Q: What does DFT (r2SCAN) give for orthorhombic Cu₃Co₃O₈ in C222₁?
A: The E(lowest collinear) − E(noncollinear) is 0.0 meV per magnetic atom, the noncollinear stabilization energy with the crystal structure held fixed is 0.0 meV per magnetic atom, the stabilisation energy of non-coplanar magnetic order with respect to the lowest-energy planar or collinear order is 0.0 meV per magnetic atom, the stabilisation energy of the lowest-energy order found (collinear or non-collinear) with respect to the candidate's own magnetic order is 0.0 meV per magnetic atom, the net moment per magnetic atom from an unconstrained noncollinear calculation is 0.00 μB and the net magnetization μ₀M with unconstrained spin directions is 0.00 T.